Within PBEsol, NbMo [Imma, no. 74] is found to have a unit-cell volume (Z = 4) of 130.5 Å³.
MoW3ReS9Te [Cm] was studied in HSE06+D3(BJ), where its unit-cell volume equals 523.9 Å³ and its number of atoms in the cell equals 30.
LaRh2As2 [P4/nmm, no. 129] was studied in r2SCAN+rVV10, where its unit cell volume (10 atoms) equals 184.3 Å³ and its volume per atom equals 18.43 Å³.
8H-ZnS was studied in PET-OMat-S (machine-learned potential), where its volume of the unit cell equals 323.3 Å³ and its number of atoms in the cell equals 16.
BaSrSi4 [P2/m] was studied in SevenNet-0 (machine-learned potential), where its volume of the unit cell equals 147.6 Å³ and its number of formula units Z equals 1.
Within PET-OMAD-S (machine-learned potential), In5Al3P4Sb4 [R3m, no. 160] is found to have a unit-cell volume (hexagonal axes) of 1330 Å³ and a number of formula units Z of 3.
Within r2SCAN, Al2W3 [R-3m, no. 166] is found to have a volume of the conventional unit cell (hexagonal axes, 15 atoms) of 230.7 Å³ and a volume per atom of 15.38 Å³.
Cu6Al [R-3m, no. 166] was studied in PET-OMat-S (machine-learned potential), where its unit cell volume (hexagonal axes) equals 258.3 Å³ and its number of formula units Z equals 3.
Tl4Ga4SSe7 [P3m1, no. 156] was studied in r2SCAN+D3(BJ), where its unit cell volume (16 atoms) equals 433.5 Å³.
Ga6NPAs4 [Pm, no. 6] was studied in PBEsol, where its volume of the conventional unit cell (Z = 1) equals 240.5 Å³.
Within rev-vdW-DF2, BaIn2O4 [P2_1/c, no. 14] is found to have a unit cell volume (Z = 8) of 838.3 Å³ and a volume per atom of 14.97 Å³.
Within MACE-MPA-0 (machine-learned potential), Sr2HfZrO6 [Pmma, no. 51] is found to have a unit cell volume of 283.6 Å³ and a number of formula units Z of 2.
SrLa2Cu3Ag3 [P-62m] was studied in r2SCAN, where its cell volume V equals 209.6 Å³ and its number of atoms in the cell equals 9.
AgAlS2 [P3m1] was studied in r2SCAN+rVV10, where its unit cell volume (4 atoms) equals 72.48 Å³.
Within PET-MAD-S 1.6 (machine-learned potential), ZrTiN2 [R-3m, no. 166] is found to have a volume of the unit cell (hexagonal axes) of 130.2 Å³ and a number of formula units Z of 3.
Within r2SCAN, K2PaU3O12 [R-3m, no. 166] is found to have a cell volume V (hexagonal axes, 54 atoms) of 1069 Å³ and a volume per atom of 19.79 Å³.
MgHfAsP [P2/m, no. 10] was studied in r2SCAN, where its unit cell volume (8 atoms) equals 157.1 Å³.
Within r2SCAN, YAlSi2 [P-3m1, no. 164] is found to have a unit cell volume (8 atoms) of 157.1 Å³ and a volume per atom of 19.64 Å³.
Within PBEsol, Cd8SeTe7 [P-4m2, no. 115] is found to have a unit cell volume (16 atoms) of 533.6 Å³ and a volume per atom of 33.35 Å³.
PbInNbS2 [R3m, no. 160] was studied in PBEsol, where its cell volume (hexagonal axes, 15 atoms) equals 331.9 Å³ and its volume per atom equals 22.13 Å³.
Within r2SCAN, YFe2Al [P6_3/mmc, no. 194] is found to have a volume of the conventional unit cell of 397.2 Å³, a number of atoms in the cell of 24 and a volume per atom of 16.55 Å³.
Within HSE06+D3, Li2SrGeS4 [I-42m, no. 121] is found to have a unit cell volume of 316.6 Å³ and a number of formula units Z of 2.
CoNi3Si8 [P4/mmm, no. 123] was studied in PBE, where its cell volume V equals 158.4 Å³ and its number of formula units Z equals 1.
Within r2SCAN, MgAl2SnP4 [I-4, no. 82] is found to have a unit cell volume (Z = 2) of 361.0 Å³ and a volume per atom of 22.56 Å³.